Simulation summary

Crystal; Symmetry; Theory; Result
Ni3Pt4Cu; I4/mmm; MACE-MPA-0 (machine-learned potential); volume of the unit cell (16 atoms) 215.7 Å³
C6H16AuBF4N4; C2/c; r2SCAN+rVV10; "unit cell volume (Z = 4) 1119 Å³; volume per atom 8.740 Å³"
CuNiCoTi; Pmmm; HSEsol; conventional cell volume (4 atoms) 44.82 Å³
NiPS; C2/c; DFT (r2SCAN); "cell volume 391.2 Å³; number of formula units Z 8; volume per atom 16.30 Å³"
Mo5V2Ta; I4/mmm; PET-OMat-S (machine-learned potential); "unit cell volume 247.3 Å³; number of atoms in the cell 16; volume per atom 15.45 Å³"
CrSeBr; C2/m; rVV10; "volume of the unit cell (Z = 4) 284.3 Å³; volume per atom 23.69 Å³"
SiPb; I-4m2; DFT-PBEsol; cell volume V (4 atoms) 93.25 Å³
kesterite ZnCu2SiTe4; -; DFT (r2SCAN); "unit-cell volume 425.3 Å³; number of atoms in the cell 16; volume per atom 26.58 Å³"
SnCdCu2SeTe3; Cm; MACE-MPA-0 (machine-learned potential); "unit cell volume 475.6 Å³; number of atoms in the cell 16; volume per atom 29.72 Å³"
Pt2YSi2; P4/nmm; DFT (r2SCAN); "cell volume (Z = 2) 171.5 Å³; volume per atom 17.15 Å³"
NbAs; P-6m2; PET-OMAD-S (machine-learned potential); "unit-cell volume 34.23 Å³; number of atoms in the cell 2"
WO3; P-421m; DFT-PBE; "conventional cell volume 229.6 Å³; number of atoms in the cell 16"
MgBe2Hg9S6Te6; Cm; PET-OMat-S (machine-learned potential); "conventional cell volume (48 atoms) 1394 Å³; volume per atom 29.05 Å³"
Al5Cu6; C2/c; DFT-PBEsol; "unit-cell volume 626.5 Å³; number of formula units Z 4"
Cu3SbTe2S2; P1; DFT (r2SCAN); "unit-cell volume (Z = 1) 186.7 Å³; volume per atom 23.34 Å³"
BeLiRbCl4; P21/m; DFT (r2SCAN); "cell volume V 328.6 Å³; number of formula units Z 2"
Co9Pr2Ge3; C2/c; DFT-PBE; unit cell volume (Z = 4) 807.0 Å³
Hg3Se2Br2; C2/m; hybrid DFT (HSE06); unit cell volume (Z = 8) 1773 Å³
Al3PtY2; R-3m; MACE-MPA-0 (machine-learned potential); unit cell volume (hexagonal axes, Z = 3) 351.0 Å³
Al2SiO2N2; P21/m; DFT (r2SCAN); cell volume V (14 atoms) 156.9 Å³
Ru2La3Ge3; Cmcm; DFT (r2SCAN); "unit cell volume (32 atoms) 737.0 Å³; volume per atom 23.03 Å³"
MoNbC2; P-62m; OFR2; "volume of the unit cell 130.6 Å³; number of formula units Z 3"
PdBi2SrO6; R3; DFT (r2SCAN); "cell volume (hexagonal axes, Z = 3) 448.8 Å³; volume per atom 14.96 Å³"
ZrSi3O8; Cmmm; DFT-PBEsol; "unit-cell volume 218.3 Å³; number of atoms in the cell 24"